First-principles data

Formula & Space group & Theory & Remark & Result \\
\hline
Sn$_{2}$Co$_{3}$Sc$_{2}$ & R3m, no. 160 & PET-OMat-S (machine-learned potential) & - & volume of the conventional unit cell (hexagonal axes) 350.3 Å³; number of atoms in the cell 21 \\
SbAs$_{5}$ & Cm, no. 8 & PBEsol & - & unit cell volume 269.3 Å³; number of formula units Z 2 \\
Ga$_{4}$Bi$_{2}$O$_{9}$ & Pbam, no. 55 & HSE06+D3 & - & volume of the unit cell 381.3 Å³; number of atoms in the cell 30 \\
cadmium telluromolybdate (CdMoTeO$_{6}$) & P$\bar{4}$2$_{1}$m, no. 113 & vdW-DF3-opt2 & - & cell volume (18 atoms) 252.0 Å³ \\
Mn2Zn2N & Cmmm & PBEsol & not the ground state & volume of the unit cell (Z = 2) 111.9 Å³; volume per atom 11.19 Å³ \\
K$_{2}$Rb$_{3}$I$_{5}$ & Immm, no. 71 & r2SCAN & - & conventional cell volume 933.9 Å³; number of formula units Z 2; volume per atom 46.69 Å³ \\
manganese monoxide (MnO) & Pa$\bar{3}$, no. 205 & r2SCAN+U & - & cell volume V (Z = 8) 192.6 Å³ \\
Zr$_{2}$SrBaO$_{6}$ & Imm2, no. 44 & rSCAN & - & unit cell volume 287.3 Å³; number of formula units Z 2; volume per atom 14.36 Å³ \\
indium monotelluride (InTe) & C2/m, no. 12 & vdW-DF-cx & - & unit cell volume (8 atoms) 249.5 Å³ \\
SrAg2Ga3 & P6/mmm & r2SCAN & - & conventional cell volume 120.9 Å³; number of atoms in the cell 6 \\
AlIn$_{2}$PSb$_{2}$ & I$\bar{4}$m2, no. 119 & WC & - & volume of the unit cell (Z = 2) 352.1 Å³ \\
Cs2ThAt6 & Fm-3m & r2SCAN+rVV10 & - & cell volume 1827 Å³; number of atoms in the cell 36 \\
Al$_{9}$CuRu$_{2}$ & P$\bar{3}$m1, no. 164 & HSE06 & - & volume of the unit cell (Z = 1) 171.8 Å³; volume per atom 14.31 Å³ \\
GaBe$_{2}$CuSe$_{4}$ & I$\bar{4}$2m, no. 121 & HSE06 & - & cell volume V 311.4 Å³; number of formula units Z 2 \\
(NH$_{4}$)$_{2}$Cd$_{3}$(SO$_{4}$)$_{3}$(OH)$_{2}$·2H$_{2}$O & Cmc2$_{1}$, no. 36 & r2SCAN+rVV10 & - & conventional cell volume (Z = 4) 1461 Å³ \\
VTi$_{2}$CN$_{2}$ & Imm2, no. 44 & HSE03 & - & volume of the unit cell (Z = 2) 110.5 Å³; volume per atom 9.205 Å³ \\
CsNiCrF6 & Imma & r2SCAN+U & - & unit cell volume (36 atoms) 547.2 Å³ \\
Mo$_{3}$Re$_{2}$V$_{2}$ & C2/m, no. 12 & SCAN+rVV10 & - & volume of the conventional unit cell 202.6 Å³; number of atoms in the cell 14 \\
Ag$_{4}$Au & Immm, no. 71 & r2SCAN & - & unit-cell volume (10 atoms) 173.1 Å³ \\
rutile hafnium dioxide & P4$_{2}$/mnm, no. 136 & SevenNet-0 (machine-learned potential) & - & volume of the conventional unit cell (Z = 2) 76.31 Å³ \\
Hf$_{3}$YN$_{4}$ & P6$_{3}$/mmc, no. 194 & r2SCAN & - & volume of the unit cell (16 atoms) 195.4 Å³ \\
InPd$_{5}$Zr$_{4}$ & P4/mmm, no. 123 & r2SCAN+SOC & - & unit cell volume (10 atoms) 185.1 Å³; volume per atom 18.51 Å³ \\
AlNi$_{5}$Mn & P4/mmm, no. 123 & HSE12 & not the ground state; doubtful: it relaxed to a cell whose proportions differ from the given one's by over 8% & unit cell volume 89.50 Å³; number of atoms in the cell 7 \\
Cd$_{6}$SeS$_{2}$Te$_{3}$ & P31m, no. 157 & PBE+D3(BJ) & - & unit cell volume (12 atoms) 366.6 Å³ \\